Computed values

Task: estimate the PBEsol result for α-elemental bismuth.
Answer: unit cell volume (hexagonal axes, 6 atoms) 206.3 Å³

Q: What does r2SCAN+U give for Pb2MnO4 (P42/mbc)?
A: The volume of the unit cell (28 atoms) is 433.4 Å³.

Q: What does r2SCAN+rVV10 give for sulfur(IV) oxide (I41/amd)?
A: The unit cell volume is 128.8 Å³, the number of atoms in the cell is 12 and the volume per atom is 10.73 Å³.

Task: estimate the SevenNet-l3i5 (machine-learned potential) result for Sr2BiTaO6 (R-3).
Answer: cell volume (hexagonal axes) 457.7 Å³ and number of atoms in the cell 30

Q: What does PBE+U give for Cd2Cr3O8 (P-1)?
A: The unit-cell volume is 156.4 Å³, the number of formula units Z is 1 and the volume per atom is 12.03 Å³.

Task: estimate the PBE+U result for Eu5Ru3Al2 (I213).
Answer: unit cell volume 1019 Å³, number of atoms in the cell 40 and volume per atom 25.48 Å³

Task: estimate the PBEsol result for polonium (R-3m).
Answer: unit cell volume (hexagonal axes, 3 atoms) 107.1 Å³ and volume per atom 35.69 Å³

Q: What does optB88-vdW give for cubic perovskite SrFeO3 (Pm-3m)?
A: The unit cell volume is 56.35 Å³ and the number of formula units Z is 1.

Task: estimate the PBEsol result for Mo2Ru4CuAl (R-3m).
Answer: cell volume (hexagonal axes, Z = 3) 328.1 Å³ and volume per atom 13.67 Å³

Q: What does r2SCAN give for Na3ReH6 (Fm-3m)?
A: The unit cell volume is 460.6 Å³ and the number of formula units Z is 4.

Q: What does r2SCAN-L give for In2AsP (P4/mmm)?
A: The unit cell volume is 88.35 Å³ and the number of formula units Z is 1.

Q: What does SevenNet-0+D3(BJ) (machine-learned potential) give for BaSr3Zn3F14 (P31m)?
A: The unit cell volume is 300.8 Å³ and the number of atoms in the cell is 21.

Task: estimate the PBEsol result for Si2CGe (P3m1).
Answer: unit cell volume 59.89 Å³, number of formula units Z 1 and volume per atom 14.97 Å³

Task: estimate the r2SCAN+rVV10 result for ordered Nd2YMgO5Br0.25Cl0.75 (P1).
Answer: cell volume 591.2 Å³ and number of atoms in the cell 40

Task: estimate the PBEsol result for InGaAl2Sb4 (Cm).
Answer: cell volume V 484.6 Å³ and number of formula units Z 2

Task: estimate the SevenNet-0 (machine-learned potential) result for tetragonal lead titanium oxide.
Answer: conventional cell volume 71.31 Å³, number of atoms in the cell 5 and volume per atom 14.26 Å³